DFT results

r²SCAN run on MnScSe₃ [R3̄, rhombohedral] finished: distance to the convex hull = 96 meV per atom, cohesive energy = 4.25 eV per atom, Fermi-level density of states = 0.37 per eV per atom, band value of the electronic specific heat coefficient = 4.30 mJ/(mol K²), mass density = 4.94 g/cm3
PBEsol+DMFT run on L12 Ni₃Ge finished: electronic specific heat coefficient C_el/T = 7.896 mJ/(mol K²)
r²SCAN run on WMoBeB [Amm2, orthorhombic] finished: distance to the convex hull = 0.0 meV per atom, cohesive energy = 6.32 eV per atom, Fermi-level density of states = 0.39 per eV per atom, band value of the electronic specific heat coefficient = 3.68 mJ/(mol K²), mass density = 11.52 g/cm3, DFT+SOC formation energy = -0.409 eV per atom
PBEsol+DMFT run on Y2CoAuC [Cmmm] finished: electronic specific heat coefficient C_el/T = 6.110 mJ/(mol K²)
PBEsol+DMFT run on Pd₅Ni₄ [Immm, orthorhombic], uniaxial strain ∥ [100]: -2% finished: electronic specific heat coefficient C_el/T = 140.58 mJ/(mol K²)
r²SCAN run on Ca4Ni13C4 [Cmmm] finished: distance to the convex hull = 17 meV per atom, cohesive energy = 4.86 eV per atom, Fermi-level density of states = 0.53 per eV per atom, band value of the electronic specific heat coefficient = 26.2 mJ/(mol K²), mass density = 6.04 g/cm3
r²SCAN+rVV10 run on Ni₂PtBi₆ [P3̄1m, trigonal] finished: distance to the convex hull = 25 meV per atom, cohesive energy = 3.54 eV per atom, Fermi-level density of states = 0.42 per eV per atom, band value of the electronic specific heat coefficient = 9.00 mJ/(mol K²), mass density = 11.75 g/cm3, DFT+SOC formation energy = -0.018 eV per atom
r²SCAN run on CaAl₂Sn₂ [P3̄m1, trigonal] finished: distance to the convex hull = 49 meV per atom, cohesive energy = 3.44 eV per atom, Fermi-level density of states = 0.14 per eV per atom, band value of the electronic specific heat coefficient = 1.65 mJ/(mol K²), mass density = 4.19 g/cm3, DFT+SOC formation energy = -0.282 eV per atom
PBEsol+DMFT at 600 K with a fixed double counting run on Ti2In2N [P63/mmc], double counting: fixed, bands: pbesol, kelvin: 600 finished: share of the density of states projected onto magnetic ions at the poorer gap edge in dynamical mean-field theory (0 if there is no gap or a wide band sets it) = 0.00 %, electronic heat capacity coefficient by DMFT = 8.15 mJ/(mol K²)
r²SCAN+rVV10 run on a-Ta₀.₃₉Nb₀.₃₁Hf₀.₁₈Ge₀.₁₂O₂.₃₅ (remark: a learned potential made the glass) finished: vibrational contribution to the entropy at 300 K = 2.41 k_B per atom, ZPE = 72.1 meV per atom
r²SCAN run on Ta₃AuC₂ [P6₃/mmc, hexagonal] finished: distance to the convex hull = 54 meV per atom, cohesive energy = 7.62 eV per atom, Fermi-level density of states = 0.30 per eV per atom, band value of the electronic specific heat coefficient = 4.20 mJ/(mol K²), mass density = 15.52 g/cm3, DFT+SOC formation energy = -0.546 eV per atom
r²SCAN+rVV10 run on a-As₀.₄₄S₀.₃₈In₀.₁₈ (remark: a learned potential made the glass) finished: vibrational contribution to the entropy at 300 K = 4.26 k_B per atom, ZPE = 32.7 meV per atom
r²SCAN run on CoNi2GeH [P4/mmm] finished: distance to the convex hull = 39 meV per atom, cohesive energy = 4.17 eV per atom, Fermi-level density of states = 0.23 per eV per atom, band value of the electronic specific heat coefficient = 2.70 mJ/(mol K²), mass density = 8.97 g/cm3
r²SCAN run on NaSmS₂ [R3̄m, rhombohedral] finished: vibrational contribution to the entropy at 50 K = 12.4 J/(mol K), vibrational contribution to the entropy at 100 K = 42.0 J/(mol K), vibrational contribution to the entropy at 200 K = 94.4 J/(mol K), vibrational contribution to the entropy at 298 K = 130.4 J/(mol K), vibrational contribution to the entropy at 600 K = 197.6 J/(mol K), vibrational contribution to the entropy at 1000 K = 248.4 J/(mol K)
r²SCAN run on Y₄CuSe₃ [I4/mmm, tetragonal] finished: distance to the convex hull = 50 meV per atom, cohesive energy = 5.06 eV per atom, Fermi-level density of states = 0.70 per eV per atom, band value of the electronic specific heat coefficient = 13.12 mJ/(mol K²), mass density = 5.71 g/cm3
PBEsol+DMFT run on HfCoNiGa [Imm2] finished: electronic specific heat coefficient C_el/T = 13.000 mJ/(mol K²)